First-principles data

formula & space group & functional & result \\
\hline
Mg6SeSTe4 & C2/m & PBEsol & volume of the conventional unit cell (24 atoms) 561.5 Å³; volume per atom 23.40 Å³ \\
sphalerite zinc selenide & - & rev-vdW-DF2 & unit-cell volume (Z = 4) 188.2 Å³ \\
K2NiF4-type strontium orthotitanate & - & PBE & conventional cell volume 195.3 Å³; number of atoms in the cell 14 \\
KAgAcScSe4 & P2/m & PBEsol & unit cell volume (8 atoms) 210.4 Å³ \\
LaGeAl$_3$ & I4mm & PBEsol+D3(BJ) & unit-cell volume 196.0 Å³; number of atoms in the cell 10 \\
NaHg2AsBr2 & I-42d & r²SCAN+rVV10 & unit cell volume 742.8 Å³; number of atoms in the cell 24; volume per atom 30.95 Å³ \\
BaCuSiTe$_3$ & Pc & HSE06 & cell volume 775.7 Å³; number of formula units Z 4; volume per atom 32.32 Å³ \\
SrCa$_4$S$_5$ & R$\bar{3}$m & SevenNet-l3i5 (machine-learned potential) & unit cell volume (hexagonal axes) 727.2 Å³; number of formula units Z 3 \\
LaNi4Ga & P-6m2 & MACE-MPA-0 (machine-learned potential) & unit-cell volume (Z = 1) 89.83 Å³; volume per atom 14.97 Å³ \\
TiNbRu$_2$ & Fm$\bar{3}$m & SevenNet-0 (machine-learned potential) & unit-cell volume 247.0 Å³; number of formula units Z 4 \\
C15 NbCr$_2$ & - & r2SCAN & conventional cell volume 328.1 Å³; number of formula units Z 8 \\
WIr$_3$ & Pm$\bar{3}$m & rev-vdW-DF2 & unit cell volume 58.41 Å³; number of formula units Z 1; volume per atom 14.60 Å³ \\
Ta2TiCo9 & P-3m1 & EAM (force field) & cell volume V 149.6 Å³; number of atoms in the cell 12 \\
Ta3NbRu6 & Amm2 & MACE-MPA-0 (machine-learned potential) & volume of the unit cell 316.9 Å³; number of formula units Z 2; volume per atom 15.84 Å³ \\
CuZn$_3$O$_3$ & Cm & r2SCAN & unit cell volume 1814 Å³; number of formula units Z 22 \\
Rb (rubidium) & I4$_1$/amd & PET-OMat-S (machine-learned potential) & unit cell volume 380.9 Å³; number of atoms in the cell 4 \\
TaMo$_2$CN$_2$ & Amm2 & PBE & cell volume V 126.3 Å³; number of atoms in the cell 12; volume per atom 10.53 Å³ \\
ScInGa2Al4O12 & Pm & MACE-MPA-0 (machine-learned potential) & cell volume 218.8 Å³; number of atoms in the cell 20; volume per atom 10.94 Å³ \\
BaSeF & C2/m & r²SCAN+rVV10 & cell volume (12 atoms) 289.4 Å³; volume per atom 24.12 Å³ \\
Co2AlGa2 & P-3m1 & rSCAN & conventional cell volume 66.78 Å³; number of formula units Z 1 \\
Mg$_2$Cd$_3$Zn$_3$O$_8$ & P3m1 & LDA & unit cell volume 208.1 Å³; number of formula units Z 1 \\
PbNiO$_2$ & Imma & r2SCAN & cell volume 212.5 Å³; number of formula units Z 4 \\
LiRuF6 & R-3 & r²SCAN+rVV10 & unit-cell volume (hexagonal axes) 279.8 Å³; number of atoms in the cell 24 \\
Rb$_3$ReH$_6$ & Fm$\bar{3}$m & r2SCAN & conventional cell volume (Z = 4) 699.5 Å³ \\
Sc$_2$TiN$_3$ & I4/mmm & r2SCAN & cell volume (12 atoms) 127.9 Å³; volume per atom 10.66 Å³ \\
Tm$_2$FeC$_4$ & Ibam & PBE & unit cell volume (Z = 4) 348.6 Å³ \\
YCuAl & P-62m & r2SCAN & unit-cell volume (Z = 3) 171.2 Å³ \\
La$_2$Ni$_3$MnSi$_4$ & P$\bar{4}$m2 & PBEsol & unit-cell volume 159.0 Å³; number of atoms in the cell 10 \\
InGaTe$_3$ & Cc & HSE06 & unit cell volume (Z = 4) 692.1 Å³ \\
perovskite rubidium manganese fluoride & - & r²SCAN+rVV10 & unit cell volume (Z = 1) 74.75 Å³ \\
Ni$_4$Co$_3$MnO$_8$ & R$\bar{3}$m & r2SCAN & unit cell volume (hexagonal axes) 449.8 Å³; number of formula units Z 3; volume per atom 9.370 Å³ \\
CoNi4 & I4/m & r2SCAN & unit-cell volume 105.5 Å³; number of formula units Z 2 \\